Computed values

Within PET-OMAD-S (machine-learned potential), ZrSiO in P4/nmm is found to have a softest optical mode frequency at q = 0 (negative if unstable) of 148.4 1/cm, an average linear thermal expansion coefficient at 300 K of 10.90 ppm/K, a basal-plane linear expansion coefficient α⊥ at 300 K of 10.91 ppm/K, a linear expansion coefficient α∥c at 300 K of 10.88 ppm/K, a macroscopic Grüneisen parameter at 300 K of 2.155 and a constant-pressure heat capacity at 300 K of 64.02 J/(mol K).

Within GGA-PBEsol, Heusler ScPd2In in Fm-3m is found to have a softest optical mode frequency at q = 0 (negative if unstable) of 96.87 1/cm, an average linear thermal expansion coefficient at 300 K of 13.41 ppm/K, a macroscopic Grüneisen parameter at 300 K of 2.327, a constant-pressure heat capacity at 300 K of 100.12 J/(mol K) and a S_298.15 of 158.00 J/(mol K).

CaAlSiH in P3m1 was studied in GGA-PBEsol, where its softest optical mode frequency at q = 0 (negative if unstable) equals 182.4 1/cm, its average linear thermal expansion coefficient at 300 K equals 14.54 ppm/K, its basal-plane linear expansion coefficient α⊥ at 300 K equals 7.443 ppm/K, its linear expansion coefficient α∥c at 300 K equals 28.75 ppm/K, its macroscopic Grüneisen parameter at 300 K equals 1.153 and its constant-pressure heat capacity at 300 K equals 74.16 J/(mol K).

Within GGA-PBEsol, lead metatantalate (PbTa₂O₆) in P3̄1m is found to have a softest optical mode frequency at q = 0 (negative if unstable) of 22.60 1/cm, a one-third of the trace of the high-frequency dielectric tensor of 5.204, an average linear thermal expansion coefficient at 300 K of 9.016 ppm/K, a macroscopic Grüneisen parameter at 300 K of 1.086, a constant-pressure heat capacity at 300 K of 175.86 J/(mol K) and a S_298.15 of 222.39 J/(mol K).